Calculated properties

We ran r2SCAN meta-GGA on SrGa2O4 in Pnma, No. 62 and found that its calculated band gap is 3.66 eV. Experiment gives SrGa2O4 (phase not stated) an optical gap of 4.7 eV (optical absorption).
We ran r2SCAN meta-GGA on Hf4RhPd in Cmmm, No. 65 and found that its permittivity at 633 nm (ε1) is -0.84 and its permittivity at 633 nm (ε2) is 27.
When CrB2P4 in P63/mmc, No. 194 is calculated with HSE06 hybrid DFT, the calculated least direct gap is 0.96 eV, the density is 3.62 g/cm³ and the energy above competing phases is 176 meV/atom.
We ran r2SCAN+rVV10 on CoPt2Te6 in P-31m, No. 162 and found that its electrons per atom (filled shells, Te 5p) is 4.1 and its band centre from the Fermi level (filled shells, Te 5p) is -3.63 eV.
We ran r2SCAN meta-GGA on a (100) slab of MoMn in Cmme, No. 67 and found that its surface energy is 2.40 J/m2.
We ran DFT (PBEsol) on a (11-21) slab of HfBeGe in P-6m2, No. 187 and found that its surface energy is 2.26 J/m2.
When CePt3B in P4mm, No. 99 is calculated with r2SCAN meta-GGA, the reflectance (450 nm) is 55 %, the reflectance (550 nm) is 53 %, the reflectance (633 nm) is 62 % and the reflectance (650 nm) is 61 %.
When a neutral vacancy on the Cu sublattice (V(Cu)) (next to 3 Al and 6 Y) in YCuAl in P-62m, No. 189 (27-atom cell, from the pure elements) is calculated with vdW-DF2 (remark: doubtful: it includes the strain energy of another functional's geometry), the formation energy is 1.08 eV.
When a (10-10) slab of Fe6Co in R-3m, No. 166 is calculated with r2SCAN meta-GGA, the surface energy is 2.70 J/m2.
When ordered W0.5Mo0.5Ge2 in C2/m, No. 12 is calculated with DFT (PBEsol), the density of states within about 0.2 eV of the Fermi level is 0.261 states/eV per atom.
When TlAuCdS2 in P2/c, No. 13 is calculated with DFT-LDA, the calculated smallest direct gap is 1.305 eV.
When Y4TlIn3 in P4/mmm, No. 123 is calculated with r2SCAN meta-GGA, the nearest neighbours (Y–In) is 3.25 Å and the nearest neighbours (Y–Tl) is 3.27 Å.
When Sc4Zr2Al2SiC in I4/mmm is calculated with DFT (PBEsol), the formation energy is -0.36 eV/atom.
When MoO(PO4) in P-1, No. 2 is calculated with r2SCAN+U, the energy above hull is 12 meV/atom and the density is 3.84 g/cm³. Experiment gives MoO(PO4) (P4/n) a density of 4.06 g/cm³ (single crystal, directly measured density).
When half-Heusler ScPdSb is calculated with r2SCAN + spin-orbit coupling (remark: The undoped crystal's own electrons and holes change the coefficient by 10 μV/K or more up to 10¹⁸ per cm³ at 300 K, up to 10¹⁹ at 600 K and up to 10²⁰ at 900 K, and the second set's often at heavier doping and lower temperature too. Those values hang on the gap, and on giving electrons and holes the same relaxation time. HSE06 gives these bands a gap of 0.40 eV), the undoped Seebeck coefficient (300 K) is 148 μV/K, the undoped Seebeck coefficient (600 K) is 61 μV/K and the undoped Seebeck coefficient (900 K) is 40 μV/K.
When Ba2HfTe2S2 in I4/mmm, No. 139 is calculated with r2SCAN+rVV10, the energy above hull is 0.0 meV/atom, the cohesive energy is 5.22 eV/atom, the density is 5.91 g/cm³ and the formation energy with spin-orbit coupling is -2.033 eV/atom.